Computed values

[MS2] monoclinic MnCoNiLi3O6 (space group C2): unit-cell volume (24 atoms) = 198.7 Å³, volume per atom = 8.280 Å³
[PBE] MoS3 (space group Im-3): unit cell volume = 594.6 Å³, number of formula units Z = 8
[r2SCAN] tetragonal AlTiN2 (space group P4/mmm): cell volume = 36.12 Å³, number of atoms in the cell = 4
[PET-OMAD-S (machine-learned potential)] rhombohedral GaScN2 (space group R-3m): unit cell volume (hexagonal axes) = 246.9 Å³, number of formula units Z = 6
[vdW-DF-cx] orthorhombic AlOCl (space group Pmmn): cell volume V = 90.96 Å³, number of atoms in the cell = 6
[r2SCAN] monoclinic Au2Pd3Sb2 (space group C2/m): cell volume = 255.1 Å³, number of atoms in the cell = 14
[HSE06] PbYAgS2Se (space group Cmcm): unit cell volume = 579.9 Å³, number of atoms in the cell = 24
[PBEsol] LuNi2B2Ge (space group I4/mmm): cell volume V = 150.8 Å³, number of atoms in the cell = 12
[HSE06] monoclinic PbSiGe4 (space group Cc): cell volume = 595.4 Å³, number of atoms in the cell = 24
[PET-OMAD-S (machine-learned potential)] monoclinic Au5Ta (space group C2/m): unit cell volume = 204.6 Å³, number of formula units Z = 2
[SevenNet-0+D3(BJ) (machine-learned potential)] orthorhombic HfLi2O3 (space group Cmmm): volume of the conventional unit cell = 126.0 Å³, number of atoms in the cell = 12
[PBEsol] orthorhombic CdSiPAs (space group I2_12_12_1): cell volume (Z = 4) = 355.5 Å³, volume per atom = 22.22 Å³
[r2SCAN] rhombohedral Ga7PSb6 (space group R3m): unit cell volume (hexagonal axes) = 1158 Å³, number of formula units Z = 3
[r2SCAN] triclinic Pt3PdY6La4 (space group P1): volume of the conventional unit cell = 400.1 Å³, number of atoms in the cell = 14
[rVV10] cubic CO2 (space group Fm-3m): unit-cell volume = 94.75 Å³, number of formula units Z = 4, volume per atom = 7.896 Å³
[r2SCAN] hexagonal epsilon-NbN: cell volume (8 atoms) = 86.08 Å³
[r2SCAN] Ca2Pd2Ge (space group Fdd2): volume of the conventional unit cell (Z = 8) = 857.2 Å³
[r2SCAN] orthorhombic Cu4Ag12SbBr15 (space group Fmm2): volume of the unit cell = 3635 Å³, number of formula units Z = 4, volume per atom = 28.40 Å³
[r2SCAN] Cs2BeAlTiO4(AsO4) (space group P21): volume of the unit cell = 467.3 Å³, number of atoms in the cell = 28, volume per atom = 16.69 Å³
[PET-OMat-S (machine-learned potential)] orthorhombic Cu8Ca2Sb3As (space group Amm2): cell volume V = 498.7 Å³, number of atoms in the cell = 28
[r2SCAN] CuAgTlAlS4 (space group I-4): unit-cell volume (16 atoms) = 346.9 Å³, volume per atom = 21.68 Å³
[r2SCAN+rVV10] monoclinic In2Li5SbTe2Se2S4 (space group P2): unit cell volume (16 atoms) = 402.9 Å³
[PBE] monoclinic NbTaLi2O6 (space group C2): volume of the conventional unit cell = 250.8 Å³, number of atoms in the cell = 20
[r2SCAN] rhombohedral Nb4Zr3N8 (space group R3m): cell volume V (hexagonal axes) = 530.5 Å³, number of formula units Z = 3, volume per atom = 11.79 Å³